With PET-OMat-S (machine-learned potential), we obtain for Mg3P2O8 (Cmce) a unit cell volume (Z = 4) of 530.1 Å³.
Calculations on orthorhombic CuCr₂Mn₂O₈ (No. 64) with PBE+U yield a unit cell volume of 596.4 Å³ and a number of formula units Z of 4.
Calculations on Y2Cl3 (C2/m) with GGA-PBE yield a unit cell volume of 541.1 Å³, a number of atoms in the cell of 20 and a volume per atom of 27.06 Å³.
With GGA-PBEsol, we obtain for trigonal KLuSe₂ (No. 164) a unit cell volume (Z = 1) of 109.6 Å³ and a volume per atom of 27.39 Å³.
Calculations on tetragonal Zn₂SeS (No. 115) with r²SCAN yield a unit cell volume of 84.32 Å³, a number of atoms in the cell of 4 and a volume per atom of 21.08 Å³.
With GGA-PBEsol, we obtain for orthorhombic Cs₂Pt₃Te₄ (No. 69) a unit cell volume of 1186 Å³ and a number of formula units Z of 4.
Calculations on orthorhombic YZn₂ (No. 74) with GGA-PBEsol yield a unit cell volume (12 atoms) of 229.2 Å³.
Calculations on orthorhombic PdTeSe (No. 31) with MS0 yield a unit cell volume of 136.0 Å³ and a number of formula units Z of 2.
Calculations on rhombohedral NiCuAl₂ (No. 160) with HSE12s+SOC yield a unit cell volume (hexagonal axes, Z = 3) of 160.5 Å³.
With DFT-LDA, we obtain for tetragonal W₂IrCo (No. 123) a unit cell volume (4 atoms) of 54.12 Å³.
Calculations on orthorhombic CdHgS₂ (No. 33) with r²SCAN yield a unit cell volume of 411.5 Å³ and a number of formula units Z of 4.
With GGA-PBE, we obtain for hexagonal HfOs₂ (No. 194) a unit cell volume (12 atoms) of 201.4 Å³.
Calculations on tetragonal Sr₃Ga₂O₆ (No. 139) with r²SCAN yield a unit cell volume of 301.2 Å³ and a number of formula units Z of 2.
With r2SCAN+SOC, we obtain for Zr3Ti2Ag (P4/mmm) a unit cell volume (6 atoms) of 121.1 Å³.
Calculations on orthorhombic ZrTiGe₂ (No. 51) with MACE-MPA-0 (machine-learned potential) (remark: doubtful) yield a unit cell volume of 142.3 Å³ and a number of atoms in the cell of 8.
With r2SCAN+U, we obtain for FeScF6 (Fm-3m) a unit cell volume of 491.5 Å³ and a number of atoms in the cell of 32.